| compound | theory | remark | result |
|---|---|---|---|
| C2/m Ga2O3(100) on F-43m CuI(100) | r2SCAN+rVV10 | - | work of separation 0.37 J/m²; shortest distance across 2.07 Å; interface dipole -0.91 eV |
| cubic KBr(100)/orthorhombic Rb2P3(001) interface | r2SCAN+rVV10 | - | work of separation 0.166 J/m²; shortest distance across 3.57 Å; interface dipole 0.196 eV |
| cubic MgAl2O4(110)/tetragonal AlInP2(112) [zincblende (110)] interface | r2SCAN+rVV10 | - | work of separation 1.44 J/m²; shortest distance across 1.80 Å; interface dipole -1.14 eV |
| cubic BaO(100)/cubic MnO(100) interface | r2SCAN+rVV10 | - | work of separation 0.683 J/m²; shortest distance across 1.99 Å; interface dipole -1.08 eV |
| interface between Mo(110) and baddeleyite-type HfO2(001) | r2SCAN+rVV10 | this method failed a lab check: a work of adhesion's change between two substrates | work of separation 2.21 J/m²; work of adhesion (at most twice the metal's surface energy) 2.21 J/m²; contact angle 110 degrees |
| orthorhombic ScAlN2(100) [wurtzite (11-20)]/hexagonal InGaO3(0001) interface | r2SCAN+rVV10 | - | work of separation 2.83 J/m²; shortest distance across 1.71 Å; interface dipole 0.34 eV |
| tetragonal RbAlF4(001)/monoclinic TaON(100) interface | r2SCAN+rVV10 | - | work of separation 0.188 J/m²; shortest distance across 3.16 Å; interface dipole 0.218 eV |
| cubic GaAs(110)/cubic ZrO2(110) interface | r2SCAN+rVV10 | - | work of separation 0.74 J/m²; shortest distance across 1.80 Å; interface dipole 1.43 eV |
| fcc Au(100)/cubic ScF3(100) interface | r2SCAN+rVV10 | this method failed a lab check: work of separation | work of separation 0.297 J/m² |
| TaN(11-20) (P-6m2)/palmierite-type Sr3V2O8(0001) interface | r2SCAN+rVV10 | this method failed a lab check: work of separation | work of separation 2.36 J/m² |
| cubic VH2(110)/tetragonal Ba2ZnN2(110) interface | r2SCAN+rVV10 | this method failed a lab check: work of separation | work of separation 1.64 J/m² |
| Pnma TiSi(001) on I41/amd YVO4(100) | r2SCAN+rVV10 | this method failed a lab check: work of separation | work of separation 1.48 J/m² |